DFT-r2SCAN predicts that Hf2Zr8MnSb5 in I422 has a convex hull distance ΔE_hull of 5 meV atom⁻¹, a cohesive energy per atom of 5.32 eV per atom, an electronic density of states at the Fermi level N(EF) of 0.68 per eV per atom, a bare electronic specific heat coefficient γ of 25.4 mJ/(mol K²), a mass density of 8.38 g cm⁻³ and a formation energy with SOC of -0.679 eV per atom.

DFT-r2SCAN gives Ca2Ir2GaSi in P4mm a convex hull distance ΔE_hull of 22 meV atom⁻¹, a cohesive energy per atom of 5.12 eV per atom, an electronic density of states at the Fermi level N(EF) of 0.44 per eV per atom, a bare electronic specific heat coefficient γ of 6.24 mJ/(mol K²), a mass density of 7.64 g cm⁻³ and a formation energy with SOC of -0.778 eV per atom.

DFT-r2SCAN predicts that ZrNbFe in Amm2 has a convex hull distance ΔE_hull of 89 meV atom⁻¹, a cohesive energy per atom of 5.61 eV per atom, an electronic density of states at the Fermi level N(EF) of 0.84 per eV per atom, a bare electronic specific heat coefficient γ of 5.91 mJ/(mol K²) and a mass density of 7.57 g cm⁻³.

DFT-r2SCAN gives triclinic Co2NiIr2 in P-1 a convex hull distance ΔE_hull of 42 meV atom⁻¹, a cohesive energy per atom of 5.64 eV per atom, an electronic density of states at the Fermi level N(EF) of 0.96 per eV per atom, a bare electronic specific heat coefficient γ of 11.30 mJ/(mol K²), a mass density of 15.13 g cm⁻³ and a formation energy with SOC of 0.021 eV per atom.

DFT-r2SCAN predicts that tetragonal HfAg in P4/nmm has a convex hull distance ΔE_hull of 0.0 meV atom⁻¹, a cohesive energy per atom of 4.73 eV per atom, an electronic density of states at the Fermi level N(EF) of 0.53 per eV per atom, a bare electronic specific heat coefficient γ of 2.52 mJ/(mol K²), a mass density of 12.31 g cm⁻³ and a formation energy with SOC of -0.111 eV per atom.

DFT-r2SCAN predicts that rhombohedral Ag6Au12Sb in R-3 has a convex hull distance ΔE_hull of 104 meV atom⁻¹, a cohesive energy per atom of 3.16 eV per atom, an electronic density of states at the Fermi level N(EF) of 0.28 per eV per atom, a bare electronic specific heat coefficient γ of 12.5 mJ/(mol K²), a mass density of 14.83 g cm⁻³ and a formation energy with SOC of 0.049 eV per atom.

r2SCAN+rVV10 predicts that rhombohedral TaNb2VTe8 in R3m has a convex hull distance ΔE_hull of 45 meV atom⁻¹, a cohesive energy per atom of 4.38 eV per atom, an electronic density of states at the Fermi level N(EF) of 0.39 per eV per atom, a bare electronic specific heat coefficient γ of 10.9 mJ/(mol K²), a mass density of 7.33 g cm⁻³ and a formation energy with SOC of -0.470 eV per atom.

DFT-r2SCAN gives Ca2MnPt2 in Immm a convex hull distance ΔE_hull of 0.0 meV atom⁻¹, a cohesive energy per atom of 4.61 eV per atom, an electronic density of states at the Fermi level N(EF) of 0.47 per eV per atom, a bare electronic specific heat coefficient γ of 5.50 mJ/(mol K²), a mass density of 8.13 g cm⁻³ and a formation energy with SOC of -0.831 eV per atom.

DFT-r2SCAN predicts that tetragonal Sr2Pt3InGe4 in P-4m2 has a convex hull distance ΔE_hull of 36 meV atom⁻¹, a cohesive energy per atom of 4.60 eV per atom, an electronic density of states at the Fermi level N(EF) of 0.37 per eV per atom, a bare electronic specific heat coefficient γ of 8.6 mJ/(mol K²), a mass density of 9.42 g cm⁻³ and a formation energy with SOC of -0.728 eV per atom.

DFT-r2SCAN gives hexagonal Mn2AuN in P63/mmc a convex hull distance ΔE_hull of 18 meV atom⁻¹, a cohesive energy per atom of 4.13 eV per atom, an electronic density of states at the Fermi level N(EF) of 0.37 per eV per atom, a bare electronic specific heat coefficient γ of 3.48 mJ/(mol K²), a mass density of 10.31 g cm⁻³ and a formation energy with SOC of -0.470 eV per atom.

DFT-r2SCAN predicts that orthorhombic ThCu6 in Pnma has a convex hull distance ΔE_hull of 0.0 meV atom⁻¹, a cohesive energy per atom of 4.32 eV per atom, an electronic density of states at the Fermi level N(EF) of 0.44 per eV per atom, a bare electronic specific heat coefficient γ of 7.21 mJ/(mol K²), a mass density of 9.99 g cm⁻³ and a formation energy with SOC of -0.142 eV per atom.

DFT-r2SCAN gives Ti2Pd2Au in Cmcm a convex hull distance ΔE_hull of 24 meV atom⁻¹, a cohesive energy per atom of 4.78 eV per atom, an electronic density of states at the Fermi level N(EF) of 0.70 per eV per atom, a bare electronic specific heat coefficient γ of 8.30 mJ/(mol K²), a mass density of 10.56 g cm⁻³ and a formation energy with SOC of -0.594 eV per atom.

r2SCAN+rVV10 gives orthorhombic LaCeSe2S in Cmcm a convex hull distance ΔE_hull of 19 meV atom⁻¹, a cohesive energy per atom of 5.75 eV per atom, an electronic density of states at the Fermi level N(EF) of 0.12 per eV per atom, a bare electronic specific heat coefficient γ of 1.35 mJ/(mol K²) and a mass density of 5.57 g cm⁻³.

DFT-r2SCAN gives tetragonal MnRhAu2 in P4/mmm a convex hull distance ΔE_hull of 13 meV atom⁻¹, a cohesive energy per atom of 4.10 eV per atom, an electronic density of states at the Fermi level N(EF) of 0.54 per eV per atom, a bare electronic specific heat coefficient γ of 5.04 mJ/(mol K²), a mass density of 14.52 g cm⁻³ and a formation energy with SOC of -0.243 eV per atom.

DFT-r2SCAN gives Y8C3As2 in C2/m a convex hull distance ΔE_hull of 121 meV atom⁻¹, a cohesive energy per atom of 5.46 eV per atom, an electronic density of states at the Fermi level N(EF) of 0.47 per eV per atom, a bare electronic specific heat coefficient γ of 14.4 mJ/(mol K²) and a mass density of 4.73 g cm⁻³.

r2SCAN+U+rVV10 gives triclinic CsAg2MoCl8 in P-1 a convex hull distance ΔE_hull of 56 meV atom⁻¹, an electronic density of states at the Fermi level N(EF) of 0.22 per eV per atom, a bare electronic specific heat coefficient γ of 6.4 mJ/(mol K²) and a mass density of 3.81 g cm⁻³.

DFT-r2SCAN gives tetragonal VNi5Ga4 in P4/mmm a convex hull distance ΔE_hull of 53 meV atom⁻¹, a cohesive energy per atom of 4.25 eV per atom, an electronic density of states at the Fermi level N(EF) of 0.51 per eV per atom, a bare electronic specific heat coefficient γ of 12.1 mJ/(mol K²) and a mass density of 8.65 g cm⁻³.

DFT-r2SCAN gives Fe3Pd2 in P4/mmm a convex hull distance ΔE_hull of 13 meV atom⁻¹, a cohesive energy per atom of 4.53 eV per atom, an electronic density of states at the Fermi level N(EF) of 0.63 per eV per atom, a bare electronic specific heat coefficient γ of 7.40 mJ/(mol K²) and a mass density of 9.44 g cm⁻³.

DFT-r2SCAN gives tetragonal ZnGa3 in P4/mmm a convex hull distance ΔE_hull of 149 meV atom⁻¹, a cohesive energy per atom of 2.35 eV per atom, an electronic density of states at the Fermi level N(EF) of 0.37 per eV per atom, a bare electronic specific heat coefficient γ of 3.52 mJ/(mol K²) and a mass density of 6.55 g cm⁻³.

DFT-r2SCAN gives hexagonal MnRu5 in P-62m a convex hull distance ΔE_hull of 46 meV atom⁻¹, a cohesive energy per atom of 5.78 eV per atom, an electronic density of states at the Fermi level N(EF) of 0.69 per eV per atom, a bare electronic specific heat coefficient γ of 9.78 mJ/(mol K²) and a mass density of 11.57 g cm⁻³.

r2SCAN+rVV10 predicts that Pd2TiTe6 in C2/m has a convex hull distance ΔE_hull of 82 meV atom⁻¹, a cohesive energy per atom of 3.63 eV per atom, an electronic density of states at the Fermi level N(EF) of 0.58 per eV per atom, a bare electronic specific heat coefficient γ of 12.24 mJ/(mol K²), a mass density of 6.96 g cm⁻³ and a formation energy with SOC of -0.430 eV per atom.

DFT-r2SCAN gives trigonal Mg3HfCu8 in P3m1 a convex hull distance ΔE_hull of 4 meV atom⁻¹, a cohesive energy per atom of 3.69 eV per atom, an electronic density of states at the Fermi level N(EF) of 0.50 per eV per atom, a bare electronic specific heat coefficient γ of 14.3 mJ/(mol K²), a mass density of 7.48 g cm⁻³ and a formation energy with SOC of -0.136 eV per atom.

DFT-r2SCAN predicts that orthorhombic Cu3O4 in Ibam has a convex hull distance ΔE_hull of 79 meV atom⁻¹, a cohesive energy per atom of 3.88 eV per atom, an electronic density of states at the Fermi level N(EF) of 0.32 per eV per atom, a bare electronic specific heat coefficient γ of 5.32 mJ/(mol K²) and a mass density of 5.65 g cm⁻³.

r2SCAN+rVV10 gives CsSnI4 in Cmcm a convex hull distance ΔE_hull of 67 meV atom⁻¹, a cohesive energy per atom of 2.55 eV per atom, an electronic density of states at the Fermi level N(EF) of 0.25 per eV per atom, a bare electronic specific heat coefficient γ of 3.54 mJ/(mol K²), a mass density of 4.62 g cm⁻³ and a formation energy with SOC of -0.868 eV per atom.

DFT-r2SCAN gives trigonal Mg3Ni9C2P in P-3m1 a convex hull distance ΔE_hull of 68 meV atom⁻¹, a cohesive energy per atom of 4.58 eV per atom, an electronic density of states at the Fermi level N(EF) of 0.43 per eV per atom, a bare electronic specific heat coefficient γ of 15.2 mJ/(mol K²) and a mass density of 6.15 g cm⁻³.

r2SCAN+rVV10 predicts that monoclinic RbCuCrTe2S in P21/m has a convex hull distance ΔE_hull of 40 meV atom⁻¹, a cohesive energy per atom of 3.52 eV per atom, an electronic density of states at the Fermi level N(EF) of 0.34 per eV per atom, a bare electronic specific heat coefficient γ of 4.80 mJ/(mol K²), a mass density of 5.26 g cm⁻³ and a formation energy with SOC of -0.717 eV per atom.

r2SCAN+rVV10 predicts that tetragonal SrAg2BiSb in P4/nmm has a convex hull distance ΔE_hull of 55 meV atom⁻¹, a cohesive energy per atom of 3.19 eV per atom, an electronic density of states at the Fermi level N(EF) of 0.24 per eV per atom, a bare electronic specific heat coefficient γ of 2.85 mJ/(mol K²), a mass density of 7.87 g cm⁻³ and a formation energy with SOC of -0.455 eV per atom.

DFT-r2SCAN predicts that MgPd6Pt2 in P42/mnm has a convex hull distance ΔE_hull of 16 meV atom⁻¹, a cohesive energy per atom of 4.44 eV per atom, an electronic density of states at the Fermi level N(EF) of 1.10 per eV per atom, a bare electronic specific heat coefficient γ of 23.22 mJ/(mol K²), a mass density of 12.92 g cm⁻³ and a formation energy with SOC of -0.252 eV per atom.

DFT-r2SCAN gives Li2HgPb in P4/mmm a convex hull distance ΔE_hull of 5 meV atom⁻¹, a cohesive energy per atom of 1.95 eV per atom, an electronic density of states at the Fermi level N(EF) of 0.30 per eV per atom, a bare electronic specific heat coefficient γ of 2.80 mJ/(mol K²), a mass density of 8.73 g cm⁻³ and a formation energy with SOC of -0.374 eV per atom.

In the lab, PrOs4Sb12 (Im-3) shows a Sommerfeld coefficient of 299 mJ/(mol K²) (skutterudite, approximate). DFT-r2SCAN predicts that filled skutterudite PrOs4Sb12 (remark: 4f levels left out) has a convex hull distance ΔE_hull of 0.0 meV atom⁻¹, an electronic density of states at the Fermi level N(EF) of 0.58 per eV per atom, a bare electronic specific heat coefficient γ of 23.1 mJ/(mol K²), a mass density of 9.55 g cm⁻³ and a formation energy with SOC of -0.228 eV per atom.

DFT-r2SCAN predicts that tetragonal LuPd5P in P4/mmm has a convex hull distance ΔE_hull of 0.0 meV atom⁻¹, a cohesive energy per atom of 4.85 eV per atom, an electronic density of states at the Fermi level N(EF) of 0.26 per eV per atom, a bare electronic specific heat coefficient γ of 4.34 mJ/(mol K²) and a mass density of 11.02 g cm⁻³.

DFT-r2SCAN predicts that tetragonal Fe5AlSi4 in P4/mmm has a convex hull distance ΔE_hull of 18 meV atom⁻¹, a cohesive energy per atom of 4.84 eV per atom, an electronic density of states at the Fermi level N(EF) of 0.19 per eV per atom, a bare electronic specific heat coefficient γ of 4.5 mJ/(mol K²) and a mass density of 6.71 g cm⁻³.